When Sc3Zn4Ga2 (space group No. 12) is calculated with r2SCAN, the G-modulus is 66.1 GPa, the modulus of elasticity in tension is 159 GPa, the Poisson's ratio ν is 0.20, the theoretical density is 5.75 g/cm³, the bulk modulus is 87.5 GPa and the A^U is 0.26.
When CaMg9Ag3 (space group No. 12) is calculated with r2SCAN, the worst-axis ρ_0λ is 15.2 ×10⁻¹⁶ Ω m².
When Ba3Cr2MoO9 (space group No. 194) is calculated with r2SCAN+U and HSE06, the strongest IR peak position is 369 1/cm, the band strength A of the most intense IR absorption is 4839 km/mol, the ΣI_IR is 17696 km/mol and the wavenumber of the highest-lying longitudinal polar phonon is 724 1/cm.
When GaNbO4 (space group No. 82) (+2% [110] uniaxial strain) is calculated with GW (G0W0@HSE06), the theoretical minimum direct band gap is 7.547 eV.
We ran r2SCAN on ZrSeBr (space group No. 59) and found that its minimum ħω_p over polarizations is 0.74 eV, its intermediate principal plasma energy normalized to the largest is 0.60, its integrated solar absorptance A_sol of an optically flat surface is 60 %, its T_vis (daylight, 10 nm thick film) is 73 %, its localised surface plasmon Q factor (−ε_1/ε_2) for 633 nm light is 0.00 and its R(633 nm) is 26 %.
When BeCdGe2P4 (space group No. 82) is calculated with r2SCAN, the mass-specific isochoric heat capacity at 298 K is 0.433 kJ/(kg K).
We ran r2SCAN on Pd9Cu2Sn (space group No. 123) and found that its Bader volume averaged over Pd sites is 15.5 Å^3, its Bader volume averaged over Cu sites is 11.3 Å^3 and its Bader volume averaged over Sn sites is 15.0 Å^3.
We ran r2SCAN with HSE06 band edges on a gallium dopant on a titanium site (Ga_Ti) in Ti2O(PO4)2 (space group No. 2) (2i position, fractional coordinates 0.14, 0.38, 0.31) (remark: further charges may be stable) and found that its zero-phonon line energy E_ZPL for capture of an electron by the defect with charge 0 is 3.12 eV, its Franck–Condon relaxation energy on electron trapping by the 0 charge state is 1.68 eV, its average vibrational quantum for electron capture by a centre of charge 0 is 66 meV, its lower limit on the Huang–Rhys factor for electron capture by a center of charge 0 is 25.5, its classical electron capture barrier for charge state 0 is 0.31 eV and its luminescence band maximum for radiative capture of an electron by the defect with charge 0 is 1.44 eV.
We ran r2SCAN+rVV10 on TlAsBr3 (space group No. 12) and found that its energy spacing of the two uppermost valence bands is 0.03 eV.
We ran r2SCAN on an YB12 contact on Si(100) and found that its specific interface energy γ_i is 1.66 J m-2.
We ran r2SCAN+rVV10 on C6H3ClN2O5 (space group No. 4) and found that its Bader volume averaged over C sites is 9.2 Å^3, its Bader volume averaged over H sites is 3.8 Å^3, its Bader volume averaged over O sites is 15.8 Å^3, its Bader volume averaged over N sites is 7.2 Å^3 and its Bader volume averaged over Cl sites is 29.3 Å^3.
We ran r2SCAN on La2Ni2Al (space group No. 71) (remark: metallic, and in good metals electrons carry most of the heat) and found that its ratio of bulk modulus to shear modulus is 3.12, its longitudinal elastic wave velocity (v_l) is 3.95 km s⁻¹, its transverse acoustic velocity is 1.87 km s⁻¹, its average elastic wave velocity v_m is 2.10 km s⁻¹, its θ_Debye is 228 K and its minimum lattice contribution to the thermal conductivity is 0.56 W/mK.
We ran r2SCANh on α-MgH2 (space group No. 136) and found that its lattice constant a is 4.478 Å and its c-axis lattice parameter is 2.994 Å. Experimentally, it has a = 4.52, c = 3.025 Å (β, rutile type).
When Nb on In's site in Ba2InNbO6 (space group Fm-3m) is calculated with HSE06, the (2+/+) charge transition level above the VBM is 3.91 eV, the (2+/+) charge transition level below the CBM is 1.21 eV, the (+/0) charge transition level above the VBM is 4.11 eV, the (+/0) charge transition level below the CBM is 1.01 eV, the (0/-) charge transition level above the VBM is 4.17 eV and the (0/-) charge transition level below the CBM is 0.95 eV.
We ran r2SCAN on ThPa2Fe (space group No. 63) and found that its Fermi-level density of states is 1.18 per eV per atom.
We ran r2SCAN with HSE06 band edges on a lanthanum dopant on a strontium site (La_Sr) in delta′-SrSiO3 (Wyck. 4e, frac. coords [0.26, 0.59, 0.34]) (remark: further charges may be stable) and found that its unpaired electron number in the q = +1 state is 0.00 and its unpaired electron number in the q = 0 state is 1.